Simulation summary

When RhVO4 (Cmcm) is calculated with r2SCAN meta-GGA, the total (electronic + ionic) dielectric constant is 10. We ran r2SCAN meta-GGA on Zn2AlO2N (Cmc2_1) and found that its total (electronic + ionic) dielectric constant is 9. We ran r2SCAN meta-GGA on Mg2Si (Fm-3m) and found that its total (electronic + ionic) dielectric constant is 20. In experiments on it, the static permittivity is 20. When Ag2BeSnSe4 (I-4) is calculated with r²SCAN and r²SCAN+rVV10, the total (electronic + ionic) dielectric constant is 11.